Computed values

Compound  Symmetry  Method  Result
intermetallic Sc5Pt2Au  Pbam, #55  DFT (r2SCAN)  DOS at E_F with SOC 0.89 per eV per atom
Na3B5O9·H2O  Pca21, #29  DFT (r2SCAN)  ratio of bulk to shear moduli (K/G) 1.73; v_l 7.13 km/s; shear sound velocity 4.07 km/s; v_m 4.52 km/s; T_Debye 638 K; lower limit of lattice thermal conductivity 1.9 W m⁻¹ K⁻¹